Calculated properties

Ba3Ta2O8 (R-3m, no. 166) by r2SCAN → incompressibility 75 GPa
HfO2 (P42/nmc) by PET-OMAD-S (machine-learned potential) → incompressibility 182 GPa; vs measured: HfO2 (PbCl2 type, Pnma): bulk modulus 340 GPa
hcp Gd (P6_3/mmc, no. 194) by PBEsol → incompressibility 38 GPa; vs measured: bulk modulus 37.9 GPa (hexagonal)
Sr3In2GeSi (Imm2) by r2SCAN → incompressibility 42 GPa
Sr6Sn2N (Fm-3m) by r2SCAN → incompressibility 31 GPa
WO(PO4) (C2/c, no. 15) by r²SCAN+U → incompressibility 80 GPa
Sc4CSb2 (I4/mmm, no. 139) by PET-OMat-S (machine-learned potential) → incompressibility 78 GPa
Ta2VC3 (P-3m1, no. 164) by HSE06 → incompressibility 341 GPa